Pt3La2As [Fmmm, No. 69]
functional: DFT (r2SCAN)
occupation n_4s per As atom: 1.6
centroid of the occupied As 4s PDOS (E_F = 0): -11.47 eV
occupation n_4p per As atom: 3.6
centroid of the occupied As 4p PDOS (E_F = 0): -3.60 eV